Simulation summary

tetragonal HfRuGa5 in P4/mmm, #123 / r2SCAN / hull distance 45 meV/atom / E_coh per atom 4.23 eV atom⁻¹ / density of states at the Fermi level 0.36 per eV per atom / bare Sommerfeld coefficient 5.95 mJ/(mol K²) / calculated density 8.93 g/cm³ / SOC-corrected formation energy -0.395 eV atom⁻¹
orthorhombic LaCoGe2 in Cmcm, #63 / r2SCAN / hull distance 0.0 meV/atom / E_coh per atom 4.76 eV atom⁻¹ / density of states at the Fermi level 0.34 per eV per atom / bare Sommerfeld coefficient 3.16 mJ/(mol K²) / calculated density 7.34 g/cm³
Zr2CTe in P63/mmc / r2SCAN / hull distance 0.0 meV/atom / E_coh per atom 6.37 eV atom⁻¹ / density of states at the Fermi level 0.21 per eV per atom / bare Sommerfeld coefficient 1.96 mJ/(mol K²) / calculated density 7.33 g/cm³ / SOC-corrected formation energy -1.047 eV atom⁻¹
orthorhombic K3Ba2F8 in Cmmm, #65 / r2SCAN / hull distance 81 meV/atom / E_coh per atom 4.27 eV atom⁻¹ / density of states at the Fermi level 0.58 per eV per atom / bare Sommerfeld coefficient 17.8 mJ/(mol K²) / calculated density 3.67 g/cm³
tetragonal Ba2Sc2Ge2O in I4/mmm, #139 / r2SCAN+rVV10 / hull distance 0.0 meV/atom / E_coh per atom 4.99 eV atom⁻¹ / density of states at the Fermi level 0.011 per eV per atom / bare Sommerfeld coefficient 0.21 mJ/(mol K²) / calculated density 5.10 g/cm³
tetragonal Ba2PdZn4Si3 in P-4m2, #115 / r2SCAN / hull distance 76 meV/atom / E_coh per atom 3.19 eV atom⁻¹ / density of states at the Fermi level 0.24 per eV per atom / bare Sommerfeld coefficient 5.7 mJ/(mol K²) / calculated density 5.88 g/cm³
FeNi3 in I4/mmm / r2SCAN / hull distance 32 meV/atom / E_coh per atom 4.75 eV atom⁻¹ / density of states at the Fermi level 0.98 per eV per atom / bare Sommerfeld coefficient 9.24 mJ/(mol K²) / calculated density 8.88 g/cm³
cubic Sc6In2N in Fm-3m, #225 / r2SCAN / hull distance 44 meV/atom / E_coh per atom 4.58 eV atom⁻¹ / density of states at the Fermi level 0.82 per eV per atom / bare Sommerfeld coefficient 17.37 mJ/(mol K²) / calculated density 4.67 g/cm³